Calculated properties

compound	space group	functional	remark	result
AlSbO4 (aluminium antimonate)	Cmmm	GGA-PBEsol	-	softest optical mode frequency at q = 0 (negative if unstable) 150.7 1/cm; orientation-averaged phonon thermal conductivity at 300 K 41.83 W m-1 K-1; Tr(κL)/3 at 300 K with zero isotopic mass variance 42.24 W m-1 K-1
tetragonal InGaAs2(100) [zincblende (110)] deposited on cubic TiCoSb(110)	-	r²SCAN+rVV10 with HSE06 band edges	-	VBM of InGaAs2 relative to TiCoSb -0.15 eV; CBM of InGaAs2 relative to TiCoSb -0.99 eV
Sc5Si3 on Si(111), with segregated Se	-	r²SCAN with HSE06 band edges	this method failed its lab check	electron Schottky barrier 0.19 eV; hole Schottky barrier 0.93 eV
intermetallic SrRhGa	P4/nmm	r²SCAN	-	main component Vzz of the EFG tensor at Ga -0.18 ×10²¹ V/m²; quadrupole asymmetry parameter for gallium 0.00; absolute value of eQV_zz/h at the gallium nucleus 0.755 MHz; position of the highest-frequency peak in the gallium NQR spectrum 0.378 MHz
cubic ZnS(110) deposited on tetragonal AgAlS2(110)	-	r²SCAN+rVV10 with dielectric-dependent hybrid r²SCAN band edges	this method missed its lab check	VBM of ZnS relative to AgAlS2 -0.45 eV; CBM of ZnS relative to AgAlS2 -0.29 eV
palladium gallium antimonide Pd6GaSb	P4/mmm	r²SCAN	-	main component Vzz of the EFG tensor at Ga -0.03 ×10²¹ V/m²; main component Vzz of the EFG tensor at Sb 1.49 ×10²¹ V/m²; quadrupole asymmetry parameter for antimony 0.00; absolute value of eQV_zz/h at the antimony nucleus 19.6 MHz; position of the highest-frequency peak in the antimony NQR spectrum 5.87 MHz
barium iridium tantalum oxide Ba4Ir3TaO12	R-3m	r²SCAN+SOC	-	hole-band spin splitting 0.00 meV; coefficient α of the SOC-induced valence-band spin splitting 0.00 eV Å; SOC-induced conduction-band spin splitting 0.00 meV; conduction-band spin-splitting coefficient α 0.00 eV Å
La5Fe2Al3	Cmcm	r²SCAN	-	mean Bader atomic volume of lanthanum 28.0 Å³; mean Bader atomic volume of iron 22.8 Å³; mean Bader atomic volume of aluminum 26.8 Å³